Computed values

[r²SCAN+D4] spinel Ni₃S₄: unit cell volume = 824.3 Å³, number of formula units Z = 8
[r2SCAN meta-GGA] CeFeO₃ orthoferrite: unit cell volume = 238.2 Å³, number of formula units Z = 4
[DFT (PBE)] cubic diamond (C): unit cell volume = 45.56 Å³, number of atoms in the cell = 8
[r2SCAN meta-GGA] Cs₃KHf₂O₆ (space group P2₁/m, no. 11): unit cell volume = 496.8 Å³, number of formula units Z = 2
[r2SCAN meta-GGA] Co₈NiCu₆ (space group P3̄m1, no. 164): unit cell volume (Z = 2) = 331.2 Å³
[r2SCAN meta-GGA] Cs₂HgPbS₄ (space group C2, no. 5): unit cell volume = 537.2 Å³, number of atoms in the cell = 16
[PET-MAD-S 1.6 (machine-learned potential)] MgAu₇Al₂ (space group I4/mmm, no. 139): unit cell volume = 363.7 Å³, number of atoms in the cell = 20, volume per atom = 18.19 Å³
[PET-OMAD-S+D3(BJ) (machine-learned potential)] InGa₃S₄ (space group R3m, no. 160): unit cell volume (hexagonal axes) = 511.0 Å³, number of atoms in the cell = 24